HISS gives BiGa3InP3 (space group #160) a unit cell volume (hexagonal axes) of 572.2 Å³ and a number of formula units Z of 3.
DFT (PBEsol) gives Ca4S6ScY (space group #12) a cell volume (24 atoms) of 498.3 Å³.
DFT-LDA gives GaMg2O6Pt (space group #146) a unit-cell volume (hexagonal axes) of 298.3 Å³ and a number of formula units Z of 3.
r2SCAN+U predicts that Co2Mg4O8Si (space group #139) has a volume of the conventional unit cell of 291.9 Å³ and a number of formula units Z of 2.
PET-OMat-S (machine-learned potential) predicts that Ag2BaS4Ti (space group #23) has a volume of the conventional unit cell (16 atoms) of 395.1 Å³.
r2SCAN meta-GGA predicts that Ag5Sn3 (space group #12) has a conventional cell volume (Z = 2) of 329.7 Å³.
DFT (PBE) gives Cs2Ni3S4 (space group #69) a cell volume V (36 atoms) of 928.4 Å³.
PET-OMat-S+D3(BJ) (machine-learned potential) predicts that tetragonal FLaO (space group #129) has a unit cell volume of 95.34 Å³ and a number of atoms in the cell of 6.
r2SCAN+D4 predicts that CSi (space group #51) has a volume of the unit cell of 42.17 Å³ and a number of atoms in the cell of 4.
rVV10 predicts that C14H14Cl2HgN2O (space group #2) has a unit cell volume (68 atoms) of 743.0 Å³.
r2SCAN+SOC gives Pd2PtSc (space group #123) a conventional cell volume (Z = 1) of 62.72 Å³.
rVV10 gives La4Ni3O10 (space group #64) a volume of the unit cell of 854.8 Å³, a number of formula units Z of 4 and a volume per atom of 12.57 Å³.
DFT (PBEsol) gives Cu2PtTi (space group #216) a volume of the unit cell of 215.8 Å³ and a number of atoms in the cell of 16.
HSE12s gives As2Pd5Sn (space group #71) a cell volume of 267.6 Å³, a number of atoms in the cell of 16 and a volume per atom of 16.73 Å³.
BLYP gives AgBGe (space group P63/mmc) (remark: doubtful: it relaxed to a cell whose proportions differ from the given one's by over 8%) a unit cell volume (Z = 2) of 104.4 Å³ and a volume per atom of 17.40 Å³.
DFT-LDA predicts that Ag2Cu3Ta (space group #99) has a volume of the conventional unit cell of 82.30 Å³, a number of atoms in the cell of 6 and a volume per atom of 13.72 Å³.
r2SCAN meta-GGA predicts that MnNbRu2 (space group #225) has a conventional cell volume of 236.6 Å³ and a number of formula units Z of 4.
r2SCAN+U gives delafossite CoCuO2 (space group #166) a conventional cell volume (hexagonal axes) of 117.7 Å³ and a number of atoms in the cell of 12.
HSE06 hybrid DFT gives BiCoLa4Sb (space group #38) a cell volume V of 421.6 Å³ and a number of formula units Z of 2.
PET-MAD-S 1.6 (machine-learned potential) gives GeO4Sc2 (space group #166) a cell volume V (hexagonal axes) of 270.8 Å³ and a number of formula units Z of 3.
r2SCAN meta-GGA gives YCrFeGe2 (space group I-4m2) a unit-cell volume of 169.2 Å³, a number of atoms in the cell of 10 and a volume per atom of 16.92 Å³.
PET-OMat-S (machine-learned potential) gives AsGaInSb (space group #156) a unit cell volume of 119.4 Å³, a number of formula units Z of 1 and a volume per atom of 29.85 Å³.
r2SCAN meta-GGA predicts that B2Fe7Ho3Mn6 (space group #191) has a cell volume V of 261.2 Å³ and a number of atoms in the cell of 18.
rev-vdW-DF2 gives Cl2CrP2W (space group #187) a volume of the conventional unit cell of 97.65 Å³, a number of formula units Z of 1 and a volume per atom of 16.28 Å³.
SCAN+rVV10 gives AuGaZr (space group #216) a unit cell volume (12 atoms) of 239.8 Å³ and a volume per atom of 19.98 Å³.
r2SCAN+rVV10 gives AlIn3Na4Te8 (space group #81) a volume of the unit cell of 577.4 Å³, a number of formula units Z of 1 and a volume per atom of 36.09 Å³.
HSE06 hybrid DFT predicts that Co2Pt (space group #164) (remark: doubtful: the run may have ended in a false, metastable or unconverged electronic or spin state) has a volume of the conventional unit cell (Z = 1) of 39.93 Å³.
r2SCAN meta-GGA predicts that Ca5Li2MgO11Sc4 (space group #160) has a unit-cell volume (hexagonal axes, 69 atoms) of 881.8 Å³.
DFT (PBEsol) predicts that InAl2P2As (space group P3m1) has a cell volume V (Z = 1) of 136.9 Å³.
r2SCAN meta-GGA predicts that Ge2KLa4LiTe3 (space group #156) has a cell volume (Z = 1) of 372.0 Å³.
DFT (PBEsol) gives Heusler InMgNi2 a unit cell volume (16 atoms) of 226.6 Å³.
PBE+D3(BJ) predicts that InGa3P2As2 (space group P1) has a volume of the unit cell (8 atoms) of 184.3 Å³.